crystal; space group; method; result
W2Ru2Cu3Ni; Cmmm; r2SCAN; "unit-cell volume 208.1 Å³; number of formula units Z 2"
LaCrO3; Pnma; r2SCAN+U; cell volume V (20 atoms) 235.8 Å³